{"compound": "FeTa₄B", "space_group": "No. 124", "method": "DFT (r2SCAN)", "principal component of the electric field gradient at the tantalum site [×10²¹ V/m²]": 11.1, "Ta-site field-gradient asymmetry parameter": 0.39, "abs(C_Q) for Ta [MHz]": 853, "frequency of the uppermost Ta NQR line [MHz]": 180, "principal component of the electric field gradient at the boron site [×10²¹ V/m²]": 1.20, "B-site field-gradient asymmetry parameter": 0.00}